DFT results

r2SCAN meta-GGA run on Ga₄N₃O (P4̄3m, cubic) finished: spectral width of the transparent region above the lowest plasmon frequency = 2.87 eV, energy width of the hyperbolic regime = 0.00 eV, C* (CIE L*C*h) = 52, L* = 24, redness (a*) = 50, CIE 1976 colour parameter b* = -13
r2SCAN meta-GGA run on Au₂LiNa₂Sn₂ (P4̄m2, tetragonal) finished: spectral width of the transparent region above the lowest plasmon frequency = 0.00 eV, energy width of the hyperbolic regime = 0.00 eV, C* (CIE L*C*h) = 51, L* = 81, redness (a*) = 5, CIE 1976 colour parameter b* = 51
r2SCAN meta-GGA run on Sr2FeMoO6 (I4/m) finished: spectral width of the transparent region above the lowest plasmon frequency = 2.10 eV, energy width of the hyperbolic regime = 0.00 eV, C* (CIE L*C*h) = 6, L* = 43, redness (a*) = -3, CIE 1976 colour parameter b* = -4